Calculated properties

1. AuInTe2 (I-42d): r2SCAN volume of the unit cell (Z = 4) 533.6 Å³
2. SnGePbSi5 (Cm): r2SCAN volume of the unit cell (Z = 2) 387.1 Å³
3. tantalum niobium vanadium nitride (TaNbVN3) (P3m1): r²SCAN-L volume of the unit cell 61.21 Å³, number of formula units Z 1, volume per atom 10.20 Å³
4. intermetallic Ta3Ru2CuSn3 (Cc): r2SCAN volume of the unit cell (Z = 4) 693.7 Å³